formula & space group & method & result \\
\hline
AlY & Pm-3m & DFT-LDA & DOS within ~0.2 eV of E$_{F}$ 0.362 states/eV per atom; ⟨v$_{F}$⟩ 5.337 10⁵ m/s \\
HfAuZn$_{3}$ & Pnma & r2SCAN meta-GGA & hafnium 5d occupation number per atom 3.5; occupied Hf 5d band center relative to the Fermi level -1.97 eV; gold 5d occupation number per atom 9.7; occupied Au 5d band center relative to the Fermi level -5.26 eV; zinc 3d occupation number per atom 10; occupied Zn 3d band center relative to the Fermi level -7.55 eV \\